Calculated properties

When RbAgC2 (space group P42/mmc, No. 131) is calculated with mBJ, the electron effective mass m* is 0.51 mₑ. When Sr2Sc2(B2O5)(BO3)2 (space group P-1, No. 2) is calculated with DFT-r2SCAN, the electron effective mass m* is 12.00 mₑ. We ran DFT-r2SCAN on La2GeRuO8 (space group C2, No. 5) and found that its electron effective mass m* is 3.60 mₑ. We ran TPSS on Al2Ti2O7 (space group C2/c, No. 15) (12 GPa) and found that its electron effective mass m* is 1.94 mₑ. We ran DFT-r2SCAN on Sr2P2TeO9 (space group P-1) and found that its electron effective mass m* is 1.80 mₑ. We ran DFT-PBEsol on MgZnRb2F6 (space group Fm-3m, No. 225) and found that its electron effective mass m* is 0.49 mₑ. When Ca2GaIrO6 (space group C2/m) is calculated with DFT-r2SCAN, the electron effective mass m* is 4.10 mₑ. We ran r2SCAN+rVV10 on C12H10CuN12 (space group P-1) and found that its electron effective mass m* is 44.00 mₑ.